CsNiNpSe3 in P21/m | r²SCAN+rVV10 | total spin moment 0.00 μB/formula unit
MgFe3O5 in Cmcm | DFT-PBEsol (remark: not the ground state) | total spin moment 10.00 μB/formula unit
IrRh5Co4 in Cmmm | DFT-PBEsol (remark: not the ground state) | total spin moment 5.77 μB/formula unit
Co3(BO3)2 kotoite | r²SCAN+U | total spin moment 3.00 μB/formula unit
Ti2Fe3S4 in Cm | DFT-HSE06 (remark: doubtful; another spin order may be lower) | total spin moment 8.00 μB/formula unit
Mn3Fe2F12 in P2/c | r²SCAN+U | total spin moment 5.00 μB/formula unit
PdSi5P4 in I-4 | r²SCAN+rVV10 | total spin moment 0.00 μB/formula unit
Pb2Tb2O7 in Fd-3m | r²SCAN+rVV10 (remark: 4f moments left out) | total spin moment 0.00 μB/formula unit